Calculated properties

| Compound | Symmetry | Functional | Result |
|---|---|---|---|
| W2Cr3B4 | P21/c | r2SCAN meta-GGA | cell volume (18 atoms) 171.2 Å³; volume per atom 9.510 Å³ |
| Cu3AuSn4Sb4 | P-43m | r2SCAN meta-GGA | cell volume 286.2 Å³; number of formula units Z 1 |
| Ca3RuInP4 | Cm | r2SCAN meta-GGA | conventional cell volume (Z = 12) 2348 Å³ |
| La5Tl3 | I4/mcm | r2SCAN meta-GGA | unit cell volume (Z = 4) 1065 Å³ |
| NaTl-type LiIn | - | r2SCAN meta-GGA | conventional cell volume 318.4 Å³; number of atoms in the cell 16 |
| Na20Ag4PbGe7Se28 | P1 | HSEsol | unit cell volume 1529 Å³; number of formula units Z 1 |
| Sc2YInN4 | Pmm2 | PW91 | volume of the unit cell (8 atoms) 101.5 Å³; volume per atom 12.69 Å³ |
| La6HfSc2 | Immm | PET-OMat-S (machine-learned potential) | unit cell volume 577.8 Å³; number of atoms in the cell 18 |
| SrCaNCl | R-3m | DFT (PBEsol) | unit cell volume (hexagonal axes, Z = 6) 488.1 Å³ |
| Ga3Al3P5As | P3m1 | MACE-MPA-0 (machine-learned potential) | unit cell volume (12 atoms) 256.0 Å³; volume per atom 21.33 Å³ |
| RhTaO4 | I41md | PET-MAD-S 1.6 (machine-learned potential) | cell volume V (Z = 4) 268.7 Å³; volume per atom 11.20 Å³ |
| Mo2Ru3IrCo2 | Pmm2 | DFT (PBEsol) | volume of the conventional unit cell 104.3 Å³; number of formula units Z 1 |
| GeSbBr8 | P-1 | r2SCAN+rVV10 | volume of the conventional unit cell 685.2 Å³; number of atoms in the cell 20 |
| Nb3Ru | Pm-3n | r2SCAN meta-GGA | cell volume V (Z = 2) 135.7 Å³ |
| CsHfCl5 | Immm | r2SCAN+rVV10 | volume of the conventional unit cell 422.9 Å³; number of formula units Z 2 |
| Ba4Mo3O12(AsO4) | C2 | r2SCAN meta-GGA | conventional cell volume (48 atoms) 798.2 Å³ |